Calculated properties

According to HSE06 + SOC, Ca3InP3 (calcium indium phosphide) (space group Pnma) has a S_undoped(900 K) with DOS scattering of -676 uV/K.
At the HSE06 + SOC level, Ga2SiSe (space group I-42d) shows a S_undoped(900 K) with DOS scattering of -552 uV/K.
At the r²SCAN + SOC level, Sr5As4 (space group Cmce) (remark: The undoped crystal's own electrons and holes change the coefficient by 10 μV/K or more up to 10¹⁸ per cm³ at 600 K and up to 10¹⁹ at 900 K, and the second set's often at heavier doping and lower temperature too. Those values hang on the gap, and on giving electrons and holes the same relaxation time. r2SCAN usually makes a gap too narrow. HSE06 gives these bands a gap of 1.03 eV) shows a S_undoped(600 K) with DOS scattering of 442 uV/K and a S_undoped(900 K) with DOS scattering of 272 uV/K.
At the HSE06 + SOC level, BaSrMgP2 (barium strontium magnesium phosphide) (space group Cmc2_1) shows a S_undoped(900 K) with DOS scattering of -724 uV/K.